DFT results

MgY4Se7 in Cm, no. 8
functional: PET-OMat-S (machine-learned potential)
volume of the unit cell: 609.1 Å³
number of formula units Z: 2

Bi4As2Se3 in P-3m1
functional: HSE06+D3
volume of the unit cell (9 atoms): 251.0 Å³

GeSi2N4 in Cc, no. 9
functional: GFN1-xTB (tight binding)
cell volume (28 atoms): 304.5 Å³
volume per atom: 10.87 Å³

CoBO3 in C2221
functional: r²SCAN+U
conventional cell volume: 178.4 Å³
number of atoms in the cell: 20

Mg4NiO5 in P-3m1
functional: r²SCAN+U
unit cell volume: 556.8 Å³
number of formula units Z: 6

NaInS2 in R-3m, no. 166
functional: r²SCAN
unit-cell volume (hexagonal axes, Z = 3): 252.4 Å³

YFePt2 in P6_3/mmc, no. 194
functional: r²SCAN
unit cell volume (8 atoms): 149.0 Å³
volume per atom: 18.62 Å³

Sb4As2Te3 in P-3m1, no. 164
functional: r²SCAN+D4
unit cell volume (Z = 1): 265.9 Å³
volume per atom: 29.55 Å³

NaRu2O4 in Pnma, no. 62
functional: r²SCAN
unit cell volume (Z = 4): 297.4 Å³
volume per atom: 10.62 Å³

Cu
functional: GGA-PBEsol
unit-cell volume (4 atoms): 45.43 Å³

NbIrSi in F-43m
functional: r²SCAN
unit cell volume (Z = 4): 207.4 Å³
volume per atom: 17.28 Å³

Na7CdBC57 in P1, no. 1
functional: r²SCAN
conventional cell volume: 740.5 Å³
number of formula units Z: 1
volume per atom: 11.22 Å³

CuZnTiO4 in Imma, no. 74
functional: r²SCAN+U
volume of the unit cell: 301.8 Å³
number of formula units Z: 4

NaMnHfS4 in Cm, no. 8
functional: r²SCAN
unit cell volume (Z = 2): 309.8 Å³

RbCa23BiZr3O32 in Amm2
functional: r²SCAN0
cell volume: 1759 Å³
number of atoms in the cell: 120

Zr8CuAg3 in P4/mmm, no. 123
functional: r²SCAN
conventional cell volume: 249.5 Å³
number of atoms in the cell: 12

LiMg2 in P6_3/mmc, no. 194
functional: GGA-PBE
unit cell volume (Z = 2): 130.0 Å³

ScSbO4 in P2_1/c, no. 14
functional: r²SCAN
volume of the conventional unit cell: 141.8 Å³
number of atoms in the cell: 12

ZrIrSi in P-62m, no. 189
functional: PET-OMat-S (machine-learned potential)
unit-cell volume: 145.2 Å³
number of formula units Z: 3

WNbMo4 in P-3m1, no. 164
functional: PET-OMat-S (machine-learned potential)
conventional cell volume (6 atoms): 97.33 Å³

CsBBr4 in Cmcm, no. 63
functional: r²SCAN+rVV10
unit cell volume (Z = 4): 942.0 Å³
volume per atom: 39.25 Å³

TaNb6Au in Pm-3, no. 200
functional: r²SCAN
conventional cell volume: 144.7 Å³
number of atoms in the cell: 8

Ca2MgIr2Al in Ibam, no. 72
functional: r²SCAN
conventional cell volume: 496.1 Å³
number of atoms in the cell: 24

B-V2O5 in C2/c, no. 15
functional: r²SCAN+rVV10
cell volume V (28 atoms): 281.7 Å³